Formula; Symmetry; Case; Functional; Remark; Result
bcc Na(100)/cubic NaCl(100) interface; -; -; r2SCAN+rVV10; this method failed a lab check: work of separation; work of separation per unit area 0.132 J m⁻²
WIn₆O₁₂; R3̄, no. 148; Sn substitutional on In (SnIn); HSE06; further charges may be stable; "(+1/0) defect level above the top of the valence band 3.64 eV; (+1/0) defect level below the bottom of the conduction band 0.12 eV"
perovskite SnCaO₃; -; Sb substitutional on Sn (SbSn), in the growth that favours it most; r2SCAN with HSE06 band edges; further charges may be stable; "formation energy (charge +1, Fermi level at VBM) -3.26 eV; formation energy (charge -1, Fermi level at VBM) 5.42 eV"
KSO₂Cl; P2₁, no. 4; -; r2SCAN; -; "energy above the convex hull 46 meV/atom; cohesive energy of the solid 3.70 eV per atom; density 1.99 g/cm^3"